When rhombohedral Al4BNSb4 (#160) is calculated with PET-OMat-S (machine-learned potential), the volume of the conventional unit cell (hexagonal axes) is 701.7 Å³ and the number of formula units Z is 3. When orthorhombic Mg5Ir6Al (#71) is calculated with PET-OMat-S (machine-learned potential), the volume of the conventional unit cell (24 atoms) is 357.0 Å³. When tetragonal Nb5MoSi2 (#115) is calculated with PET-OMat-S (machine-learned potential), the volume of the conventional unit cell (Z = 1) is 131.8 Å³. When Hf2WMoN4 (P4mm) is calculated with r2SCAN, the volume of the conventional unit cell is 86.97 Å³ and the number of formula units Z is 1. When monoclinic Pt5Ge2 (#15) is calculated with r2SCAN, the volume of the conventional unit cell is 453.9 Å³ and the number of atoms in the cell is 28. We ran PBEsol on Ca3WO6 (C2/m) and found that its volume of the conventional unit cell (20 atoms) is 258.5 Å³. When monoclinic SrTa2V2O11 (#9) is calculated with r2SCAN, the volume of the conventional unit cell is 944.6 Å³, the number of atoms in the cell is 64 and the volume per atom is 14.76 Å³. When cubic ZrCu2Zn (#225) is calculated with r2SCAN, the volume of the conventional unit cell is 233.8 Å³ and the number of atoms in the cell is 16. We ran LDA on cubic Na3Cd (#225) and found that its volume of the conventional unit cell is 401.6 Å³, its number of atoms in the cell is 16 and its volume per atom is 25.10 Å³. We ran r²SCAN+U on wurtzite CoO (P63mc) and found that its volume of the conventional unit cell is 47.76 Å³ and its number of atoms in the cell is 4. We ran PET-OMat-S (machine-learned potential) on tetragonal HfSnO4 (#123) and found that its volume of the conventional unit cell is 66.83 Å³ and its number of atoms in the cell is 6. We ran PET-OMAD-S (machine-learned potential) on monoclinic BiSbTe2Se2 (#8) (remark: doubtful: it relaxed to a cell whose proportions differ from the given one's by over 8%) and found that its volume of the conventional unit cell is 346.3 Å³ and its number of formula units Z is 2. When trigonal Sn4TeS7 (#156) is calculated with SCAN+rVV10, the volume of the conventional unit cell is 293.8 Å³, the number of atoms in the cell is 12 and the volume per atom is 24.49 Å³. We ran LDA on tetragonal Ta4RhAl (#97) and found that its volume of the conventional unit cell is 195.8 Å³ and its number of atoms in the cell is 12. When tetragonal Tm10Pb4C3 (#139) is calculated with r2SCAN, the volume of the conventional unit cell is 795.3 Å³ and the number of formula units Z is 2. We ran r2SCAN on hexagonal YAgO2 (#194) and found that its volume of the conventional unit cell (Z = 2) is 131.9 Å³. When cassiterite (tin dioxide) is calculated with MACE-MPA-0 (machine-learned potential), the volume of the conventional unit cell is 75.20 Å³ and the number of formula units Z is 2. When rhombohedral AuTlO2 (#166) is calculated with PET-OMat-S (machine-learned potential), the volume of the conventional unit cell (hexagonal axes, Z = 3) is 180.8 Å³ and the volume per atom is 15.07 Å³. When orthorhombic IrCo2NiAl4 (#25) is calculated with SevenNet-l3i5 (machine-learned potential), the volume of the conventional unit cell is 99.04 Å³ and the number of atoms in the cell is 8. When triclinic BaPtSe6 (#2) is calculated with MS0, the volume of the conventional unit cell (Z = 1) is 276.8 Å³. We ran SevenNet-l3i5 (machine-learned potential) on monoclinic LaScNb2O8 (#8) and found that its volume of the conventional unit cell is 338.9 Å³ and its number of atoms in the cell is 24. We ran r2SCAN on SrBe2P2 (P-3m1) and found that its volume of the conventional unit cell (Z = 1) is 87.10 Å³ and its volume per atom is 17.42 Å³. We ran MACE-MPA-0 (machine-learned potential) on ferroelectric lithium niobate and found that its volume of the conventional unit cell (hexagonal axes, 30 atoms) is 335.5 Å³. When CsLuC2O6 (C2/c) is calculated with PBEsol, the volume of the conventional unit cell is 602.7 Å³, the number of atoms in the cell is 40 and the volume per atom is 15.07 Å³.